Calculated properties

Calculations on orthorhombic BaMg₃Te₄ (space group #40) with r2SCAN+rVV10 yield a volume of the unit cell (32 atoms) of 1133 Å³. Calculations on tetragonal MnCo₂Ni (space group #119) with SevenNet-l3i5 (machine-learned potential) yield a volume of the unit cell of 87.98 Å³ and a number of atoms in the cell of 8. Calculations on monoclinic Ti₈Si₂CN₃ (space group #8) with LDA yield a volume of the unit cell (Z = 2) of 327.2 Å³. With MACE-MPA-0 (machine-learned potential), we obtain for trigonal Cd₂ZnS₂Se (space group #156) a volume of the unit cell of 152.6 Å³, a number of formula units Z of 1 and a volume per atom of 25.43 Å³. Calculations on In2ZrF6 (space group P-3m1) with r2SCAN+rVV10 yield a volume of the unit cell of 181.9 Å³, a number of atoms in the cell of 9 and a volume per atom of 20.21 Å³. With PBEsol, we obtain for rhombohedral AgZn₃SbO₆ (space group #167) a volume of the unit cell (hexagonal axes) of 813.2 Å³ and a number of formula units Z of 6. With MACE-MPA-0 (machine-learned potential), we obtain for tetragonal SrMoO₄ a volume of the unit cell (24 atoms) of 370.5 Å³. With PBE, we obtain for trigonal InGaNAs (space group #156) a volume of the unit cell of 78.99 Å³ and a number of atoms in the cell of 4. Calculations on tetragonal Zr₂MgIn (space group #139) with LDA yield a volume of the unit cell of 164.0 Å³, a number of formula units Z of 2 and a volume per atom of 20.50 Å³. With LDA, we obtain for monoclinic NbPtS₂Se₂ (space group #10) a volume of the unit cell (Z = 1) of 119.4 Å³. With r2SCAN, we obtain for cubic ordered Rb₀.₅K₀.₅Sn₂ (space group #216) a volume of the unit cell of 763.4 Å³ and a number of atoms in the cell of 24. With r2SCAN, we obtain for PbGd2ZrO7 (space group Imma) a volume of the unit cell of 606.3 Å³, a number of atoms in the cell of 44 and a volume per atom of 13.78 Å³. With PBEsol, we obtain for trigonal In₃Al₂BN₆ (space group #157) a volume of the unit cell of 143.5 Å³ and a number of atoms in the cell of 12. Calculations on cubic VCrRu₂ (space group #225) with r2SCAN yield a volume of the unit cell of 214.7 Å³ and a number of atoms in the cell of 16. Calculations on monoclinic Li₂AgLuCl₆ (space group #12) with r2SCAN yield a volume of the unit cell of 455.4 Å³ and a number of atoms in the cell of 20. Calculations on tetragonal HfPtGe₂ (space group #129) with PET-OMat-S (machine-learned potential) yield a volume of the unit cell of 139.2 Å³, a number of formula units Z of 2 and a volume per atom of 17.39 Å³. Calculations on tetragonal Mn₃FeAl₄ (space group #123) with PBEsol yield a volume of the unit cell of 97.69 Å³ and a number of formula units Z of 1. Calculations on trigonal BaW₂O₆ (space group #162) with PET-OMat-S (machine-learned potential) yield a volume of the unit cell (Z = 1) of 147.5 Å³. Calculations on B2 CsCl with LDA yield a volume of the unit cell (2 atoms) of 62.48 Å³. Calculations on Pm2O3 (space group Ia-3) with r2SCAN yield a volume of the unit cell of 1342 Å³ and a number of atoms in the cell of 80. Calculations on rhombohedral TcAuF₆ (space group #148) with r2SCAN (remark: doubtful: two programs disagree under PBEsol) yield a volume of the unit cell (hexagonal axes) of 339.9 Å³ and a number of atoms in the cell of 24. Calculations on hexagonal Mn₃Fe₃Ge₂ (space group #187) with PBEsol yield a volume of the unit cell (8 atoms) of 91.48 Å³. With PET-OMAD-S+D3(BJ) (machine-learned potential), we obtain for orthorhombic In₂B₄N₃P₃ (space group #38) a volume of the unit cell of 341.0 Å³ and a number of atoms in the cell of 24. With r2SCAN, we obtain for hexagonal KYO₂ (space group #194) a volume of the unit cell of 128.3 Å³ and a number of atoms in the cell of 8.